At the r²SCAN level, EuCd [No. 221] shows a shear modulus of 21.2 GPa, a Young's modulus of 52.8 GPa, a Poisson ratio of 0.24, a density of 7.36 g/cm³, a hydrostatic bulk modulus of 34.2 GPa and a universal anisotropy index of 1.1.

According to r²SCAN, Gd2W2O9 [P21/c] has a shear modulus of 58.5 GPa, a Young's modulus of 153 GPa, a Poisson ratio of 0.31, a density of 8.51 g/cm³, a hydrostatic bulk modulus of 131 GPa and a universal anisotropy index of 1.4.

According to r²SCAN, BaZn₂Hf₂O₇ [No. 139] has a shear modulus of 71.5 GPa, a Young's modulus of 188 GPa, a Poisson ratio of 0.31, a density of 8.01 g/cm³, a hydrostatic bulk modulus of 162 GPa and a universal anisotropy index of 0.54.

According to r²SCAN, BaFe₂O₄ [No. 173] has a shear modulus of 29 GPa and a Young's modulus of 77 GPa.

At the r²SCAN level, ZrPt₆Cu [No. 123] shows a shear modulus of 84.1 GPa, a Young's modulus of 226 GPa, a Poisson ratio of 0.34, a density of 17.9 g/cm³, a hydrostatic bulk modulus of 240 GPa and a universal anisotropy index of 0.33.

At the r²SCAN level, Ba₂ZnSn [No. 225] shows a shear modulus of 18.6 GPa, a Young's modulus of 45.3 GPa, a Poisson ratio of 0.22, a density of 5.19 g/cm³, a hydrostatic bulk modulus of 26.6 GPa and a universal anisotropy index of 0.09.

At the r²SCAN level, Pd₂TaIn [No. 123] shows a shear modulus of 54.9 GPa, a Young's modulus of 149 GPa, a Poisson ratio of 0.35, a density of 12.6 g/cm³, a hydrostatic bulk modulus of 167 GPa and a universal anisotropy index of 0.58.

At the r²SCAN level, LaPtAu₄ [No. 160] shows a shear modulus of 34.0 GPa, a Young's modulus of 94.1 GPa, a Poisson ratio of 0.38, a density of 15.6 g/cm³, a hydrostatic bulk modulus of 133 GPa and a universal anisotropy index of 1.2.

According to r²SCAN, Ti5NbCo4 [P4/mmm] has a shear modulus of 73.9 GPa, a Young's modulus of 191 GPa, a Poisson ratio of 0.29, a density of 6.64 g/cm³, a hydrostatic bulk modulus of 154 GPa and a universal anisotropy index of 0.20.

At the r²SCAN level, BaSrZr₂O₆ [No. 65] shows a shear modulus of 96 GPa and a Young's modulus of 239 GPa.

According to r²SCAN+rVV10, Y₃Ag [No. 62] has a shear modulus of 23 GPa and a Young's modulus of 60 GPa.

At the r²SCAN+rVV10 level, C16H14CaO8 [C2/c] shows a shear modulus of 6.7 GPa, a Young's modulus of 17.5 GPa, a Poisson ratio of 0.31, a density of 1.58 g/cm³, a hydrostatic bulk modulus of 13.4 GPa and a universal anisotropy index of 3.0.

According to r²SCAN, YMnC₂ [No. 38] has a shear modulus of 99 GPa and a Young's modulus of 241 GPa.

According to r²SCAN, SrCo2Ga2 [I4/mmm] has a shear modulus of 37.0 GPa, a Young's modulus of 90.8 GPa, a Poisson ratio of 0.23, a density of 6.23 g/cm³, a hydrostatic bulk modulus of 54.1 GPa and a universal anisotropy index of 0.84.

According to r²SCAN, BaZnGe3 [I4mm] has a shear modulus of 28.2 GPa, a Young's modulus of 72.7 GPa, a Poisson ratio of 0.29, a density of 6.19 g/cm³, a hydrostatic bulk modulus of 57.7 GPa and a universal anisotropy index of 1.3.

According to r²SCAN, Sc₄RuZn₃ [No. 123] has a shear modulus of 54.2 GPa, a Young's modulus of 136 GPa, a Poisson ratio of 0.26, a density of 5.51 g/cm³, a hydrostatic bulk modulus of 94.3 GPa and a universal anisotropy index of 0.41.